KNi4F12 (R3); r2SCAN+U; density: 3.37 g/cm³; energy above competing phases: 6 meV/atom